DFT results

Q: What does AM05 give for tetragonal AsLa₂NbO₈ (space group No. 119)?
A: The unit cell volume (24 atoms) is 377.9 Å³.

Task: estimate the r2SCAN result for rhombohedral YScO₃ (yttrium scandate) (space group No. 148).
Answer: unit cell volume (hexagonal axes, Z = 6) 391.2 Å³ and volume per atom 13.04 Å³

Q: What does r2SCAN+U give for trigonal CoF₄ (cobalt tetrafluoride) (space group No. 143)?
A: The unit cell volume (20 atoms) is 321.8 Å³.

Task: estimate the PBE result for hexagonal ordered Si₀.₅Ge₀.₅ (space group No. 194).
Answer: unit cell volume 73.49 Å³ and number of atoms in the cell 4